First-principles data

DFT-r2SCAN run on lithium lutetium silicide Li2Lu3Si3 (space group #63) finished: cell volume (32 atoms) = 608.3 Å³, volume per atom = 19.01 Å³
DFT-r2SCAN run on PbLa31O32Se8S16 (space group #25) finished: cell volume = 3613 Å³, number of atoms in the cell = 176
DFT-r2SCAN run on rhenium cobalt phosphide ReCoP (space group #62) finished: cell volume (Z = 4) = 140.6 Å³
MACE-MPA-0 (machine-learned potential) run on ilmenite CdSnO3 (space group R-3) finished: cell volume (hexagonal axes, 30 atoms) = 405.8 Å³
DFT-r2SCAN run on SmYSb (space group I4/mmm) finished: cell volume = 352.1 Å³, number of atoms in the cell = 12
DFT-r2SCAN run on Na2ThGe2O7 (space group #2) finished: cell volume (Z = 2) = 364.8 Å³
r2SCAN+rVV10 run on KMg5InO7 (space group P2/m) finished: cell volume = 297.4 Å³, number of atoms in the cell = 28
DFT-PBE run on rock-salt TaN finished: cell volume (8 atoms) = 86.19 Å³
GFN1-xTB (tight binding) run on In2PAs (space group Pmn21) finished: cell volume = 218.0 Å³, number of formula units Z = 2
rev-vdW-DF2 run on tin bromide SnBr4 (space group #215) finished: cell volume = 182.6 Å³, number of atoms in the cell = 5
DFT-HSE06 run on NiAgIn intermetallic (space group #216) finished: cell volume = 222.5 Å³, number of formula units Z = 4
r2SCAN+rVV10 run on NH4Ni(HCO2)3 (space group #173) finished: cell volume = 366.8 Å³, number of atoms in the cell = 36
DFT-r2SCAN run on rubidium lithium tungsten oxide RbLiWO4 (space group #7) finished: cell volume (Z = 2) = 266.0 Å³, volume per atom = 19.00 Å³
r2SCAN0 run on pyrite-type OsSe2 finished: cell volume = 208.3 Å³, number of formula units Z = 4
r2SCAN+rVV10 run on CdGe2I6 (space group #162) finished: cell volume = 321.2 Å³, number of atoms in the cell = 9, volume per atom = 35.69 Å³
DFT-PBE run on NaHg intermetallic (space group #63) finished: cell volume (16 atoms) = 426.2 Å³